Simulation summary

ZnSnO3 (C2/m) by PET-OMat-S (machine-learned potential) → cell volume 255.8 Å³, number of formula units Z 4